Calculated properties

Within PBE+D3(BJ), 15R-ZnS in R3m is found to have a unit cell volume (hexagonal axes, Z = 15) of 595.0 Å³.

Within DFT-PBEsol, rock-salt lithium hydride is found to have a unit cell volume of 62.71 Å³ and a number of formula units Z of 4.

the Sc-Ni-In compound ScNiIn in Pmma was studied in DFT (r2SCAN), where its unit cell volume (18 atoms) equals 320.0 Å³.

scandium gallium aluminum nitride (ScGaAlN₃) in I4mm was studied in DFT-PBE, where its unit cell volume (12 atoms) equals 120.7 Å³.